crystal; space group; case; functional; result
rubidium silver iodide (Rb3Ag2I5); Immm, No. 71; -; SevenNet-l3i5+D3(BJ) (machine-learned potential); lowest optical phonon at the zone centre (negative if imaginary) 15.29 cm⁻¹
Rh5Co; P-3m1; -; PBEsol; lowest optical phonon at the zone centre (negative if imaginary) 75.70 cm⁻¹
Hf3NbCN3; P3m1, No. 156; -; PET-OMat-S (machine-learned potential); lowest optical phonon at the zone centre (negative if imaginary) 79.73 cm⁻¹
TaNbAsP; Pmm2, No. 25; -; PBEsol; lowest optical phonon at the zone centre (negative if imaginary) 72.34 cm⁻¹
Ti2MoNi intermetallic; P4/mmm, No. 123; -; PBEsol; lowest optical phonon at the zone centre (negative if imaginary) 114.6 cm⁻¹
scandium germanide (Sc2Ge); P-3m1, No. 164; -; optPBE-vdW; lowest optical phonon at the zone centre (negative if imaginary) 170.8 cm⁻¹
CsTaTeO6; P312; -; MACE-MPA-0 (machine-learned potential); lowest optical phonon at the zone centre (negative if imaginary) 41.05 cm⁻¹
ordered Ta0.2Nb0.8N; Amm2, No. 38; -; MACE-MPA-0 (machine-learned potential); lowest optical phonon at the zone centre (negative if imaginary) 128.9 cm⁻¹
magnesium zinc oxide (MgZn2O3); I-4m2, No. 119; under biaxial strain of +1% in the (110) plane; PBEsol; "lowest optical phonon at the zone centre (negative if imaginary) 114.7 cm⁻¹; mean electronic relative permittivity 4.235; long-wavelength refractive index (mean over directions) 2.058"
Ir5Sn2 intermetallic; P4/mmm, No. 123; -; HSE06; lowest optical phonon at the zone centre (negative if imaginary) 65.40 cm⁻¹
LaIrPt intermetallic; P-6m2, No. 187; -; PBEsol; lowest optical phonon at the zone centre (negative if imaginary) 77.55 cm⁻¹
V8Al intermetallic; Immm, No. 71; -; SevenNet-0 (machine-learned potential); lowest optical phonon at the zone centre (negative if imaginary) 69.01 cm⁻¹
Zr2N2Te; P63/mmc, No. 194; external pressure of 10 GPa; HSE06; lowest optical phonon at the zone centre (negative if imaginary) 81.83 cm⁻¹
Ir2Ga3 intermetallic; P-3m1, No. 164; -; PBEsol; lowest optical phonon at the zone centre (negative if imaginary) 109.6 cm⁻¹
Ca3BSbO3; P63/mmc, No. 194; -; PET-OMat-S (machine-learned potential); lowest optical phonon at the zone centre (negative if imaginary) 50.90 cm⁻¹
SrZrAs2O8; C2/m; -; PBEsol; "lowest optical phonon at the zone centre (negative if imaginary) -40.97 cm⁻¹; mean electronic relative permittivity 3.367; long-wavelength refractive index (mean over directions) 1.835"
ordered HgS0.25Te0.75; P3m1, No. 156; -; Stillinger-Weber (force field); lowest optical phonon at the zone centre (negative if imaginary) 26.81 cm⁻¹
Ca2Zn3; P-3m1; -; PET-OMat-S (machine-learned potential); lowest optical phonon at the zone centre (negative if imaginary) 69.83 cm⁻¹
HgZn4S3Te2; R3m; -; PBEsol; lowest optical phonon at the zone centre (negative if imaginary) 25.66 cm⁻¹
C4H16Cl4FeN2; P21/c; -; r2SCAN+D3(BJ); lowest optical phonon at the zone centre (negative if imaginary) 31.64 cm⁻¹
tantalum tungsten molybdenum nitride (TaW2MoN4); Pmm2, No. 25; -; PBEsol; "lowest optical phonon at the zone centre (negative if imaginary) 111.0 cm⁻¹; electron-phonon coupling constant λ 1.234; electrons' mean free path at 300 K 2.723 nm"
HfZrPt2Ga4 intermetallic; Amm2, No. 38; external pressure of 4 GPa; PBEsol; lowest optical phonon at the zone centre (negative if imaginary) 80.52 cm⁻¹
barium lutetium oxide (Ba3Lu2O7); I4/mmm, No. 139; external pressure of 3 GPa; PBEsol; lowest optical phonon at the zone centre (negative if imaginary) 59.17 cm⁻¹
SrZrPd2 intermetallic; P4/mmm, No. 123; under biaxial strain of -1.5% in the (001) plane; rev-vdW-DF2; lowest optical phonon at the zone centre (negative if imaginary) 69.76 cm⁻¹
TaVNbRu; P4mm; on the lattice of TaVMoRu; HSE06; lowest optical phonon at the zone centre (negative if imaginary) 146.5 cm⁻¹
IrMo7 intermetallic; Fm-3m, No. 225; -; SevenNet-0 (machine-learned potential); lowest optical phonon at the zone centre (negative if imaginary) -99.64 cm⁻¹
ScTaN2O; Pmc21, No. 26; -; MACE-MPA-0 (machine-learned potential); lowest optical phonon at the zone centre (negative if imaginary) 106.6 cm⁻¹
Nb3VSn2 intermetallic; Amm2, No. 38; at the lattice parameters of HfNb3Sn2; r²SCAN; lowest optical phonon at the zone centre (negative if imaginary) 96.76 cm⁻¹
XeF2; I4/mmm, No. 139; external pressure of 2 GPa; PET-OMAD-S+D3(BJ) (machine-learned potential); lowest optical phonon at the zone centre (negative if imaginary) 149.5 cm⁻¹
cadmium arsenide (CdAs2); I4122, No. 98; -; HSE06; lowest optical phonon at the zone centre (negative if imaginary) 52.99 cm⁻¹
copper tantalum vanadium sulfide (Cu6TaVS8); P-4m2, No. 115; -; PBEsol; "lowest optical phonon at the zone centre (negative if imaginary) 45.71 cm⁻¹; mean lattice thermal conductivity at 300 K 7.005 W/(m K); lattice thermal conductivity across the c axis at 300 K 6.610 W/(m K); lattice thermal conductivity along the c axis at 300 K 7.795 W/(m K); mean lattice thermal conductivity at 300 K with a single isotope of each element 7.061 W/(m K)"
NaLi2SbBr6; R-3; -; PET-OMat-S (machine-learned potential); lowest optical phonon at the zone centre (negative if imaginary) 46.84 cm⁻¹